Computed values

ZnGa8 [I4/mmm, No. 139]
functional: r²SCAN
real part of the dielectric function at 633 nm: -62
imaginary part of the dielectric function at 633 nm: 18

LaNbO3 [Pnma], double counting: following, bands: r2scan, kelvin: 600
functional: r²SCAN+DMFT at 600 K, paramagnetic
DMFT bandgap E_g in the PM phase: 0.0 eV
largest dynamically screened local magnetic moment along a single axis in the paramagnetic phase (DMFT): 0.60 Bohr magnetons
highest DMFT-calculated instantaneous local moment along the quantization axis: 1.63 Bohr magnetons

NaBa2CeF8 [I-4m2, No. 119]
functional: HSE06
theoretical band gap: 4.70 eV

ordered In0.5Al0.5P [P-4m2, No. 115], Mg substituting for Al (Mg(Al))
functional: r²SCAN with HSE06 band edges
number of unpaired electrons in the 0 charge state: 1
number of unpaired electrons in the -1 charge state: 0.00

C16H12N2ClF [P-1], (01-1) surface
functional: r²SCAN+rVV10
surface formation energy: 0.12 J m-2

C6O10N10F2 [P21/c, No. 14], neutral O vacancy (V(O)), site 4e at 0.34 0.54 0.27, O-rich
functional: r²SCAN+rVV10
ΔE_f without atomic relaxation: 1.76 eV
net magnetic moment change Δμ: 0.0 Bohr magnetons

BaB6 (barium boride) [Pm-3m, No. 221]
functional: r²SCAN
average phonon frequency: 594 cm⁻¹
Debye temperature from the mean phonon frequency: 1140 K
maximum phonon gap: 82 cm⁻¹
ZPVE: 110.5 meV atom⁻¹
c_V(298 K): 0.468 kJ/(kg K)
experiment: Debye temperature 824 K

AgAuAl2S4 [I-4, No. 82]
functional: LDA
highest zone-center phonon frequency of the computed cell: 448.7 cm⁻¹
harmonic mean of the directional hole effective masses: 0.601 m₀

C16H12K2O6 [P21/c, No. 14], Cl substituting for O (Cl(O)), site 4e at 0.08 0.66 0.32, in equilibrium with the phases into which the crystal would decompose
functional: r²SCAN+rVV10 with HSE06 band edges
E_f(q = 0, E_F = E_VBM): 3.13 eV
E_f(q = -1, E_F = E_VBM): 7.75 eV

NaNdO2 [I41/amd, No. 141]
functional: r²SCAN
G-modulus: 46.0 GPa
elastic modulus (E): 118 GPa
transverse contraction ratio: 0.29
volumetric mass density: 5.36 g/cm^3
B: 80.8 GPa
elastic anisotropy (universal index): 0.97

Yb2Pt2Pb [P4/mbm, No. 127]
functional: r²SCAN
hyperbolic bandwidth: 0.00 eV
average imaginary part of the interband relative permittivity (800–2500 nm): 51

single-layer antimonene/Pt(110) interface
functional: r²SCAN+rVV10
remark: the sheet didn't stay whole
work of separation without relaxation: 3.771 J m-2
interlayer spacing at the contact: 1.802 Å
contact work function: 5.442 eV
sheet-induced vacuum level shift: -1.140 eV

Cs2LiAl3F12 [R-3m, No. 166], F vacancy (V(F)), site 18h at 0.14 0.86 0.93
functional: r²SCAN with HSE06 band edges
(+1/0) donor level above the valence band: 7.41 eV
(+1/0) donor level below the conduction band: 2.20 eV
(0/-1) acceptor level above the valence band: 8.38 eV
(0/-1) acceptor level below the conduction band: 1.24 eV

junction between GaSb and In0.5625Ga0.4375As0.625Sb0.375, strained to GaSb (110)
functional: HSE06 + SOC
barrier height for electrons going from the first layer to the second layer: -0.715 eV
barrier height for holes going from the first layer to the second layer: 0.288 eV
theoretical energy gap of the first layer: 0.593 eV
theoretical energy gap of the second layer: 0.166 eV

GaTa2F11 [Ibam, No. 72]
functional: r²SCAN
EFG tensor eigenvalue V_zz for Ga: 0.86 ×10²¹ V/m²
Ga quadrupolar asymmetry parameter η_Q: 0.10
size of the Ga NMR quadrupolar coupling C_Q: 3.55 MHz
highest pure quadrupole resonance frequency of gallium: 1.78 MHz
EFG tensor eigenvalue V_zz for Ta: 46.9 ×10²¹ V/m²
Ta quadrupolar asymmetry parameter η_Q: 0.56

RbPb2F5 [Immm]
functional: r²SCAN shifted to the HSE06 gap + SOC
n_∞: 1.75
high-frequency dielectric constant ε_∞: 3.07
optical constant n at 589 nm: 1.79
long-wavelength Δn: 0.026
optical anisotropy Δn (589 nm): 0.031
V_d: 28

In6S7 (hexaindium heptasulfide) [P21/m, No. 11], p-type transport
functional: HSE06 + SOC
Seebeck coefficient at 900 K and a carrier concentration of 1e+18 cm⁻³: 399 μV/K
Seebeck coefficient at 900 K and a carrier concentration of 1e+19 cm⁻³: 348 μV/K
Seebeck coefficient at 900 K and a carrier concentration of 1e+20 cm⁻³: 165 μV/K
Seebeck coefficient at 900 K and a carrier concentration of 1e+21 cm⁻³: 53 μV/K

BaBi2Se4 [Cmcm, No. 63]
functional: r²SCAN+rVV10
m_e*[100]: 0.13 m₀
electron effective mass along b: 0.28 m₀
electron effective mass along [001]: 0.70 m₀

RbMnCl3 (rubidium trichloromanganate) [Pm-3m, No. 221]
functional: r²SCAN+U
average volume per atom: 26.1 Å³/atom

MnFe4Pt4Ni [P4mm, No. 99], Ru substituting for Fe (Ru(Fe)) (site 2 of 4), 25% Ru
functional: MS-B86bl
remark: not the ground state
electronic density of states near the Fermi level (within about 0.4 eV): 0.831 states/eV per atom
spin polarization near E_F: -31.80 %
net spin magnetisation per cell: 14.56 Bohr magnetons
largest on-site spin moment: 3.760 Bohr magnetons

MoO3 (molybdic anhydride) [Pmc21, No. 26], gap: G0W0
functional: derived from HSE06, and from the Bethe-Salpeter equation (on r²SCAN's bands, from G0W0's gap), with any spin-orbit correction
spin-orbit-corrected transition energy of the lowest dipole-allowed exciton: 3.15 eV

TiO2-La2O3-HfO2 glass (25.8 mol% La2O3 and 11.3 mol% HfO2, balance TiO2)
functional: r²SCAN
remark: a learned potential made the glass
static dielectric constant ε_0: 24.2

CrAl4 [Im-3m, No. 229]
functional: r²SCAN
volumetric mass density: 2.93 g/cm^3
E_hull (compound itself excluded from the hull): 216 meV atom⁻¹
cohesive energy per atom: 3.52 eV atom⁻¹

Cd2ScPd2 [C2/m]
functional: BEEF-vdW
lowest q = 0 optical phonon frequency ν_opt (minus sign if imaginary): 72.21 cm⁻¹